DFT results

IBr (Cmcm, no. 63) / r2SCAN+rVV10 / unit-cell volume: 291.8 Å³ / number of formula units Z: 4
NiAsSe₃ (C2/m, no. 12) / rev-vdW-DF2 / unit-cell volume (Z = 4): 418.3 Å³
Ho₃Ni₆Al₂ (Im-3m, no. 229) / r2SCAN / unit-cell volume: 686.8 Å³ / number of formula units Z: 4
KNa3Ge12P12 (P4/m) / r2SCAN+rVV10 / unit-cell volume: 626.4 Å³ / number of atoms in the cell: 28
Cs₅AuO₂Te (P4/mmm, no. 123) / SevenNet-l3i5+D3(BJ) (machine-learned potential) / unit-cell volume (Z = 1): 348.5 Å³
BaCaGe (Pnma) / PBEsol / unit-cell volume (12 atoms): 385.2 Å³
cubic NbC / PBE / unit-cell volume (8 atoms): 89.79 Å³ / volume per atom: 11.22 Å³
AlP (P4₂/mnm, no. 136) / sX-LDA / unit-cell volume: 166.8 Å³ / number of formula units Z: 4
LiCaGa (Pnma, no. 62) / PBEsol / unit-cell volume (12 atoms): 263.6 Å³ / volume per atom: 21.97 Å³
Sc₆GeAs₂Se₃ (C2/m, no. 12) / r2SCAN / unit-cell volume (Z = 2): 494.6 Å³
Cu₂GeTe₂S (Imm2, no. 44) / r2SCAN+rVV10 / unit-cell volume (Z = 2): 280.8 Å³ / volume per atom: 23.40 Å³
Sr₃TiMoO₇ (I4mm, no. 107) / PET-OMat-S (machine-learned potential) / unit-cell volume: 330.1 Å³ / number of formula units Z: 2
Ta₂Mo₃Ni (R-3m, no. 166) / PBEsol / unit-cell volume (hexagonal axes): 279.8 Å³ / number of formula units Z: 3 / volume per atom: 15.54 Å³
ScTi₈N₁₁ (C2/m, no. 12) / r2SCAN / unit-cell volume: 426.8 Å³ / number of atoms in the cell: 40
diamond-cubic Ge (Fd-3m) / MACE-MPA-0 (machine-learned potential) / unit-cell volume (8 atoms): 187.1 Å³
BaPaS₃ (Pnma, no. 62) / r2SCAN+rVV10 / unit-cell volume (20 atoms): 573.0 Å³
MnPt₈Zn₂ (C2/m, no. 12) / r2SCAN / unit-cell volume: 327.1 Å³ / number of atoms in the cell: 22
Zn4CdIn3Ga4 (I4mm) / PET-MAD-S 1.6 (machine-learned potential) / unit-cell volume (24 atoms): 461.9 Å³
CoSnO₃ (R-3, no. 148) / HSE06 / unit-cell volume (hexagonal axes): 341.3 Å³ / number of formula units Z: 6 / volume per atom: 11.38 Å³
SrPb₄Se₄S (Immm, no. 71) / BEEF-vdW / unit-cell volume: 609.8 Å³ / number of atoms in the cell: 20
Sr₃Sc₂Li₂O₅Se₂ (I4/mmm, no. 139) / r2SCAN / unit-cell volume: 460.3 Å³ / number of atoms in the cell: 28
Ti₂MoCN₂ (P3m1, no. 156) / PBEsol / unit-cell volume (6 atoms): 57.88 Å³
Zn₂Sc₂(CN₂)₅ (C2/m, no. 12) / r2SCAN+D4 / unit-cell volume (Z = 2): 455.6 Å³
InGaP₂ (Cm, no. 8) / SevenNet-0+D3(BJ) (machine-learned potential) / unit-cell volume: 726.4 Å³ / number of atoms in the cell: 32
Mg₅Au (Cmmm, no. 65) / r2SCAN / unit-cell volume (12 atoms): 240.8 Å³
Ti₂Nb₄N₃Cl₅F (Cm, no. 8) / r2SCAN+D4 / unit-cell volume: 487.2 Å³ / number of atoms in the cell: 30
Mg₂AsCl (I-42d, no. 122) / HSE06+D3 / unit-cell volume (Z = 4): 400.0 Å³
UAsS (P4/nmm) / PBEsol / unit-cell volume (6 atoms): 114.5 Å³
CaMgScWO₆ (Cm, no. 8) / r2SCAN / unit-cell volume: 231.3 Å³ / number of atoms in the cell: 20
K₆CuSi₂O₈ (P-1, no. 2) / r2SCAN+rVV10 / unit-cell volume (Z = 1): 282.0 Å³ / volume per atom: 16.59 Å³
YPdSi (Pmmn, no. 59) / r2SCAN / unit-cell volume: 449.8 Å³ / number of atoms in the cell: 24
Re3FeSi4 (R3) / PET-OMat-S (machine-learned potential) / unit-cell volume (hexagonal axes, 24 atoms): 318.8 Å³